Simulation summary

Rb2TbDyS4 (space group P2/m) by r2SCAN+rVV10 -> unit-cell volume 216.0 Å³, number of formula units Z 1
alpha-trititanium pentoxide by r2SCAN -> unit-cell volume (32 atoms) 369.3 Å³
Ag2S2O7 (space group C2/m) by r2SCAN -> volume of the conventional unit cell (22 atoms) 305.6 Å³, volume per atom 13.89 Å³
sodium yttrium sulfide (space group R-3m) by r2SCAN -> cell volume (hexagonal axes) 270.8 Å³, number of formula units Z 3, volume per atom 22.57 Å³
Ti2IrPtNi2Tl2 (space group P-4m2) by r2SCAN -> cell volume V (Z = 1) 125.6 Å³
Cu5AlSi (space group P2_1/m) by r2SCAN -> unit cell volume 167.3 Å³, number of formula units Z 2, volume per atom 11.95 Å³
Mo4Al3 (space group P6/mmm) by r2SCAN+SOC -> volume of the conventional unit cell (Z = 1) 104.0 Å³
AlB2-type lutetium diboride by PET-OMAD-S (machine-learned potential) -> conventional cell volume 32.78 Å³, number of formula units Z 1
MgTiVB6 (space group P-6m2) by PBE -> volume of the conventional unit cell 76.68 Å³, number of formula units Z 1
Li2ZrI6 (space group R-3) by r2SCAN+rVV10+SOC -> cell volume V (hexagonal axes, 27 atoms) 917.7 Å³
Co8Al3B6 (space group Cmmm) by r2SCAN -> cell volume 304.0 Å³, number of atoms in the cell 34
cubic magnesium germanide by LDA -> unit cell volume (Z = 4) 249.3 Å³
zirconium diselenide (space group P-6m2) by r2SCAN+D3(BJ) -> cell volume (12 atoms) 309.0 Å³
GaAlP2 (space group P-4m2) by GFN1-xTB (tight binding) -> unit cell volume 87.69 Å³, number of atoms in the cell 4
BaCa2F6 (space group C2/c) by r2SCAN -> volume of the conventional unit cell (36 atoms) 556.2 Å³
SnSi2O6 (space group C2) by PBEsol -> volume of the unit cell 254.7 Å³, number of formula units Z 2
Mg3CdCu8 (space group P-4m2) by MACE-MPA-0 (machine-learned potential) -> unit cell volume 175.6 Å³, number of formula units Z 1
GeSi7 (space group I-42m) by Tersoff (force field) -> unit cell volume 325.4 Å³, number of formula units Z 2, volume per atom 20.33 Å³
ω-zirconium by LDA -> unit cell volume 64.86 Å³, number of atoms in the cell 3
cubic zinc indium sulfide by r2SCAN -> volume of the unit cell 1205 Å³, number of atoms in the cell 56
Na3Cd2OsO6 (space group C2/m) by r2SCAN -> conventional cell volume (Z = 2) 297.1 Å³
FeCN3H6S2 (space group C2/c) by r2SCAN+rVV10 -> conventional cell volume (52 atoms) 625.6 Å³
Na2PaNpO6 (space group P2_1/c) by r2SCAN -> unit cell volume 284.2 Å³, number of atoms in the cell 20
Hf3Pd (space group Pm-3n) by SCAN+rVV10 -> volume of the unit cell (8 atoms) 151.7 Å³
α-tin by PET-OMAD-S (machine-learned potential) -> unit cell volume (8 atoms) 278.3 Å³
cesium hexafluoroaurate (space group R-3) by r2SCAN+rVV10 -> unit cell volume (hexagonal axes, Z = 3) 403.2 Å³
Ba2CaSeO6 (space group Fm-3m) by r2SCAN -> cell volume V 553.9 Å³, number of atoms in the cell 40
Tl5PbBi2 (space group Pbam) by r2SCAN -> unit cell volume 499.5 Å³, number of atoms in the cell 16, volume per atom 31.22 Å³
CuGeP2 (space group I-42d) by LDA -> unit-cell volume (16 atoms) 287.5 Å³
AgBiOS (space group P4/nmm) by r2SCAN -> conventional cell volume (Z = 2) 142.9 Å³
BaSrHf2O6 (space group I-42m) by PBE -> unit cell volume (20 atoms) 287.1 Å³
MgHg3S4 (space group P-43m) by MACE-MPA-0 (machine-learned potential) -> conventional cell volume 208.9 Å³, number of formula units Z 1